RPA run on D022 niobium trialuminide (I4/mmm), structure from r2SCAN relaxation finished: crystal cohesive energy = 4.62 eV per atom